Computed values

[r2SCAN+rVV10] monoclinic C₄H₄Li₂O₆ (P2₁/c): unit-cell volume = 552.3 Å³, number of formula units Z = 4
[r2SCAN+U] cubic Co₂CaO₄ (Fd3̄m): unit-cell volume = 598.1 Å³, number of formula units Z = 8
[PBEsol] rhombohedral PdInAu (R3̄m): unit-cell volume (hexagonal axes) = 336.7 Å³, number of atoms in the cell = 18, volume per atom = 18.71 Å³
[r2SCAN] monoclinic PtPdTi₂Ge₂ (Pm): unit-cell volume (Z = 4) = 417.6 Å³
[optB88-vdW] TiRu2PtAl2 (Cmmm): unit-cell volume (12 atoms) = 172.2 Å³, volume per atom = 14.35 Å³
[LDA] MgSiPAs (I212121): unit-cell volume = 346.8 Å³, number of formula units Z = 4
[vdW-DF-cx] trigonal Sn₄C₃Ge (P3m1): unit-cell volume = 154.6 Å³, number of atoms in the cell = 8
[r2SCAN] tetragonal Al₂PtRu (P4/mmm): unit-cell volume (Z = 1) = 54.40 Å³, volume per atom = 13.60 Å³
[PET-OMat-S (machine-learned potential)] orthorhombic CoLaGe₂ (Cmcm): unit-cell volume = 312.0 Å³, number of formula units Z = 4
[PBE] orthorhombic PbInI₃ (Cmcm): unit-cell volume = 859.6 Å³, number of formula units Z = 4, volume per atom = 42.98 Å³
[PBEsol] rhombohedral In₇N₅As₂ (R3m): unit-cell volume (hexagonal axes) = 777.2 Å³, number of atoms in the cell = 42
[r2SCAN+U] orthorhombic Mn₁₆O₃TeF₂₄ (I222): unit-cell volume = 1154 Å³, number of atoms in the cell = 88
[PET-OMat-S (machine-learned potential)] orthorhombic MoVB (Cmcm): unit-cell volume = 136.8 Å³, number of formula units Z = 4
[PET-OMat-S (machine-learned potential)] rutile VO2 (P42/mnm) (remark: doubtful: it relaxed to a cell whose proportions differ from the given one's by over 8%): unit-cell volume = 61.81 Å³, number of formula units Z = 2
[r2SCAN] Ge6SiC5 (Cm): unit-cell volume (Z = 2) = 320.2 Å³
[r2SCAN] cubic LuSrBaAsO₆ (F4̄3m): unit-cell volume (Z = 4) = 522.3 Å³
[MACE-MPA-0+D3(BJ) (machine-learned potential)] tetragonal CdCu₂SiS₄ (I4̄2m): unit-cell volume = 301.2 Å³, number of atoms in the cell = 16
[r2SCAN] NaLiNiH4 (Pmmm): unit-cell volume = 68.67 Å³, number of formula units Z = 1, volume per atom = 9.810 Å³
[vdW-DF2] trigonal CuNiPt (P3m1): unit-cell volume = 42.92 Å³, number of atoms in the cell = 3
[r2SCAN] HfGe (Pnma): unit-cell volume = 145.3 Å³, number of atoms in the cell = 8
[PBEsol] orthorhombic ordered Ta₀.₇₅Nb₀.₂₅N (Pmm2): unit-cell volume (8 atoms) = 85.10 Å³
[PET-MAD-S 1.6 (machine-learned potential)] orthorhombic Sn₄CSi₃ (Amm2): unit-cell volume (16 atoms) = 387.9 Å³
[PBEsol] monoclinic In₈N₄P₂SbAs (Cm): unit-cell volume (Z = 2) = 677.3 Å³
[PBEsol] antiperovskite AlMn₃N (Pm3̄m): unit-cell volume = 51.57 Å³, number of formula units Z = 1
[rVV10] monoclinic C₂H₈CdI₂N₄S₂ (P2₁/c): unit-cell volume = 1175 Å³, number of formula units Z = 4
[r2SCAN+rVV10] beta-NaVO3 (Pnma): unit-cell volume (20 atoms) = 265.4 Å³
[r2SCAN+SOC] tetragonal ScY₂AgC (P4/mmm): unit-cell volume (Z = 1) = 108.3 Å³
[HISS] LuCuPbSe3 (Cmcm): unit-cell volume = 565.3 Å³, number of formula units Z = 4, volume per atom = 23.56 Å³
[PBE] rhombohedral ordered In₀.₅Ga₀.₅Te (R3̄m): unit-cell volume (hexagonal axes) = 348.4 Å³, number of atoms in the cell = 12
[r2SCAN] trigonal Ir₈Mg₃Sc (P3m1): unit-cell volume (12 atoms) = 195.1 Å³
[r2SCAN+rVV10] monoclinic Cu₂AgCsS₂ (C2/m): unit-cell volume = 327.8 Å³, number of atoms in the cell = 12
[r2SCAN] rhombohedral CdPb₃Te₄ (R3̄m): unit-cell volume (hexagonal axes, Z = 3) = 793.4 Å³, volume per atom = 33.06 Å³